Computed values

Crystal  Symmetry  Case  Functional  Remark  Result
Ta₂WSi₂  P4/mbm, #127  -  optB88-vdW  -  density of electronic states g(E) within roughly 0.2 eV on either side of the Fermi level 0.521 states/eV per atom
InAl₂P₂Sb  Cm, #8  -  PET-OMat-S (machine-learned potential)  -  lowest optical-branch frequency at the BZ center (negative for an imaginary mode) 66.69 1/cm; average lattice thermal conductivity at 300 K 17.59 W/m·K; directionally averaged lattice thermal conductivity at 300 K without isotope scattering 17.70 W/m·K
Sr₃PtO₄  I4/mmm, #139  -  DFT-PBEsol  -  volume per atom 15.3 Å^3/atom
chalcopyrite AgAlS₂  -  -  DFT-r2SCAN  -  frequency of the strongest IR mode 441 1/cm; highest infrared intensity among the vibrational modes 563 km/mol; total IR intensity 1470 km/mol; highest LO frequency of the IR-active modes 492 1/cm
MnSeF  P3m1, #156  -  DFT-HSE06  -  theoretical band gap in one spin channel 3.20 eV
Hf3ZrGe2  Fmm2  -  DFT-r2SCAN  -  elastic constant C44 88.6 GPa; elastic constant C55 116 GPa; elastic constant C66 117 GPa
Hf₃Ti₂Al₄  C2/m, #12  -  DFT-r2SCAN  -  compression modulus 118 GPa
wolframite-type NiMoO4  P2/c  -  DFT-HSE06  -  total magnetic moment per atom 0.33 μ_B/atom
TiTa₈  I4/mmm, #139  -  DFT-r2SCAN  -  Ti-3d N(EF) per eV per Ti atom 1.61; Ta-5d N(EF) per eV per Ta atom 1.14
monoclinic Bi₂O₃  -  conduction electrons  r²SCAN + spin-orbit coupling  -  maximum power factor per unit relaxation time (PF/τ) at 300 K 13 ×10¹⁰ W/(m K² s); maximum power factor per unit relaxation time (PF/τ) at 600 K 27 ×10¹⁰ W/(m K² s); maximum power factor per unit relaxation time (PF/τ) at 900 K 34 ×10¹⁰ W/(m K² s)
Ca₂PtGe  Amm2, #38  -  DFT-r2SCAN  -  germanium electric field gradient (Vzz) -2.54 ×10²¹ V/m²; Ge NQCC (absolute value) 12.0 MHz; frequency of the uppermost Ge NQR line 1.95 MHz
Ta4GeC2As  P-6m2  -  DFT-r2SCAN  -  volume per atom 14.2 Å^3/atom
Li5Ni3N3  P-62m  -  r²SCAN+DMFT at 600 K, paramagnetic  -  correlation-induced mass enhancement calculated with DMFT 1.44; DMFT electronic specific heat coefficient per formula unit 10.9 mJ/(mol K²); DMFT instantaneous local magnetic moment 1.059 Bohr magnetons; long-lived local magnetic moment (DMFT) 0.14 Bohr magnetons; PM-state E_gap (DMFT) 0.0 eV
YNiSi₃  Cmmm, #65  -  DFT-r2SCAN  -  1D u_rms(Y) at 298 K 0.064 Å; 1D u_rms(Ni) at 298 K 0.066 Å; 1D u_rms(Si) at 298 K 0.079 Å
double perovskite LiLa₂TaO₆  -  under 12 GPa pressure  vdW-DF-C09  -  theoretical electronic band gap 3.90 eV
Y₂TeSe₂  Immm, #71  fluorine on the selenium site (FSe), at the chemical potential limit most favorable to the defect  r²SCAN+rVV10 with HSE06 band edges  -  ΔEf(q = +1) with the Fermi energy at the VBM -0.29 eV; ΔEf(q = 0) with the Fermi energy at the VBM 1.82 eV
La₂TiPt₃Ge₄  P4̄m2, #115  -  DFT-r2SCAN  -  interband ε2 at 3 eV 11; interband ε2 at 5 eV 8.8
NiPt₃  I4/mmm, #139  -  DFT-r2SCAN  -  fractional change in magnetic moment per fractional change in volume 1.60; bulk modulus under hydrostatic loading 247 GPa
La₅PdAu₂  Pbam, #55  -  DFT-r2SCAN  -  real permittivity ε′ at 633 nm -10; ε″(633 nm) 16
Ba₄ScWReO₁₂  R3m, #160  -  DFT-r2SCAN  -  electron mass m* in the basal (ab) plane 1.6 mₑ
Al₂B₅N₆P  R3m, #160  -1.5% biaxial strain parallel to (0001)  DFT-PBEsol  -  lowest optical-branch frequency at the BZ center (negative for an imaginary mode) 103.8 1/cm
La2TeSO2  C2/m  4 + 4 superlattice  DFT-r2SCAN  doubtful  hole effective mass mh* harmonically averaged over directions 0.356 mₑ
Mn₂Ga₃  P4/m, #83  -  DFT-r2SCAN  -  minimum Mn–Ga interatomic distance 2.64 Å; NN Ga–Ga separation 2.65 Å
YMgRh₂  P4/mmm, #123  -  DFT-r2SCAN  -  volume per atom 17.3 Å^3/atom